DFT results

With MACE-MPA-0 (machine-learned potential), we obtain for tetragonal Cu2Ta3 (#139) a unit cell volume (Z = 2) of 158.8 Å³.
With DFT (PBE), we obtain for hexagonal Ni6PGaSn (#174) a unit cell volume (Z = 1) of 113.8 Å³.
Calculations on hexagonal GaInZnMg6 (#190) with DFT-LDA yield a unit cell volume (18 atoms) of 351.6 Å³ and a volume per atom of 19.53 Å³.
Calculations on CoTeO3 (Pnma) with r2SCAN meta-GGA (remark: not the ground state) yield a cell volume (20 atoms) of 240.5 Å³.
Calculations on monoclinic SnZrSr2O6 (#6) with SevenNet-0 (machine-learned potential) yield a unit cell volume (10 atoms) of 189.7 Å³.
With r2SCAN meta-GGA, we obtain for A15 W3Si (Pm-3n) a unit cell volume of 118.6 Å³ and a number of atoms in the cell of 8.
With r2SCAN meta-GGA, we obtain for rhombohedral BiBa2I (#166) a volume of the conventional unit cell (hexagonal axes) of 568.3 Å³ and a number of formula units Z of 3.
Calculations on rhombohedral Pb7Se3Te4 (#160) with GFN1-xTB (tight binding) yield a volume of the conventional unit cell (hexagonal axes, Z = 3) of 1188 Å³ and a volume per atom of 28.28 Å³.
Calculations on monoclinic ZnAu2Ba4 (#8) with r2SCAN meta-GGA yield a cell volume V of 1098 Å³ and a number of atoms in the cell of 28.
With DFT (PBE), we obtain for monoclinic Be3Cu4B3S10 (#5) a volume of the unit cell of 588.8 Å³, a number of atoms in the cell of 40 and a volume per atom of 14.72 Å³.
Calculations on trigonal AlGaNAs (#156) with DFT-LDA yield a cell volume V (4 atoms) of 64.94 Å³.
With r2SCAN meta-GGA, we obtain for tetragonal Pd5Mn2I (#115) a cell volume V (16 atoms) of 293.6 Å³.
Calculations on KOH (P21/c) with vdW-DF-cx yield a unit cell volume (Z = 4) of 162.2 Å³.
Calculations on Nb3Mo2Fe (Cmmm) with r2SCAN meta-GGA yield a volume of the conventional unit cell (Z = 4) of 386.9 Å³.
With r2SCAN meta-GGA, we obtain for orthorhombic YSi3 (#63) a cell volume (Z = 4) of 304.8 Å³.
With SevenNet-0 (machine-learned potential), we obtain for tetragonal LiEuTeH (#129) a unit cell volume of 163.7 Å³ and a number of atoms in the cell of 8.
Calculations on Ba2Sr2Se3Te (Pmmm) with HSE06 hybrid DFT yield a volume of the conventional unit cell (8 atoms) of 285.2 Å³.
With DFT (PBEsol), we obtain for rhombohedral Ta3Ti3N7 (#146) a unit cell volume (hexagonal axes, Z = 3) of 404.0 Å³.
With r2SCAN meta-GGA, we obtain for orthorhombic OsSrB4 (#65) a unit cell volume of 263.8 Å³ and a number of formula units Z of 4.
Calculations on face-centered cubic ruthenium with r2SCAN meta-GGA yield a cell volume (4 atoms) of 54.58 Å³ and a volume per atom of 13.64 Å³.
With HSE12, we obtain for PdNiCuAl (I-4m2) a unit cell volume of 100.3 Å³, a number of formula units Z of 2 and a volume per atom of 12.53 Å³.
Calculations on monoclinic ReFeF6 (#12) with r2SCAN+U yield a cell volume V of 229.1 Å³ and a number of formula units Z of 2.
With DFT (PBEsol), we obtain for cubic SnAsF (#216) a conventional cell volume (Z = 4) of 230.5 Å³.
Calculations on monoclinic Sc4CN (#10) with DFT (PBEsol) yield a conventional cell volume (Z = 1) of 99.32 Å³.